Compound	Symmetry	Method	Result
Pd₉AgBi₂	P4/mmm	r²SCAN	unit cell volume 199.4 Å³; number of atoms in the cell 12
IrCuIn2	Pmmm	PET-MAD-S 1.6 (machine-learned potential)	unit cell volume (Z = 1) 66.40 Å³; volume per atom 16.60 Å³
La₂CuAuZn₄Sn₂	Amm2	r2SCAN+D3(BJ)	unit cell volume (Z = 2) 418.1 Å³; volume per atom 20.91 Å³
LaInZnTe2Se	Pm	r²SCAN	unit cell volume 414.1 Å³; number of formula units Z 2
Pt₉Cu₃B₅	P6̄2m	r²SCAN	unit cell volume 209.1 Å³; number of atoms in the cell 17; volume per atom 12.30 Å³
Ga2Al4P3As3	P3m1	MACE-MPA-0 (machine-learned potential)	unit cell volume (Z = 1) 265.9 Å³; volume per atom 22.16 Å³
Si₃Ge₅	P4̄3m	GGA-PBEsol	unit cell volume (8 atoms) 176.0 Å³; volume per atom 22.00 Å³
cobalt phosphosulfide	Pmn2₁	MACE-MPA-0 (machine-learned potential)	unit cell volume 81.70 Å³; number of atoms in the cell 6
PrNi₃Ge₂	C2/m	r²SCAN	unit cell volume (Z = 6) 560.9 Å³
Gd₂ZnGa₃	Cm	r²SCAN	unit cell volume 242.4 Å³; number of atoms in the cell 12
Pb₄SnSe₄Te	R3m	GGA-PBEsol	unit cell volume (hexagonal axes) 867.1 Å³; number of atoms in the cell 30
MgSi₅	P3	r²SCAN	unit cell volume (72 atoms) 1476 Å³
Y6Pd2LiAg3	I4mm	HSE	unit cell volume (24 atoms) 561.3 Å³; volume per atom 23.39 Å³
carbon ditelluride	P3̄m1	rVV10	unit cell volume 66.65 Å³; number of formula units Z 1; volume per atom 22.22 Å³
In₃BSb₄	I4̄2m	HSE	unit cell volume 476.7 Å³; number of atoms in the cell 16; volume per atom 29.79 Å³
tetragonal double perovskite Sr₂GaSbO₆	-	GGA-PBEsol	unit cell volume 244.6 Å³; number of formula units Z 2
Ti₆CuAl₂	P6̄2m	GGA-PBEsol	unit cell volume (Z = 1) 143.9 Å³; volume per atom 15.99 Å³
NH₄FeCl₄	I4₁/a	r2SCAN+U+rVV10	unit cell volume (Z = 4) 700.0 Å³
MoSn₂	P6₂22	r²SCAN	unit cell volume 374.8 Å³; number of formula units Z 6; volume per atom 20.82 Å³
BaFe₂AsP	I4mm	r²SCAN	unit cell volume 204.3 Å³; number of formula units Z 2
GaAl6BN8	P3m1	GGA-PBEsol	unit cell volume (16 atoms) 160.7 Å³
Ru₂Si	P6̄2m	MACE-MPA-0 (machine-learned potential)	unit cell volume (Z = 3) 117.3 Å³
Li₂TaNbO₆	R3	LDA	unit cell volume (hexagonal axes) 309.3 Å³; number of formula units Z 3
LiCuGa₂O₄	P6̄m2	GGA-PBEsol	unit cell volume (8 atoms) 86.76 Å³; volume per atom 10.84 Å³